When B3V3N8 (P-6) is calculated with PBEsol, the unit-cell volume (14 atoms) is 134.0 Å³. We ran r2SCAN+rVV10 on ZrV2C (Cmmm) and found that its unit-cell volume is 110.0 Å³ and its number of atoms in the cell is 8. We ran r²SCAN on ScNbOs2 (Fm-3m) and found that its unit-cell volume (16 atoms) is 257.8 Å³. When PNO (Cc) is calculated with HSE06, the unit-cell volume (12 atoms) is 153.3 Å³.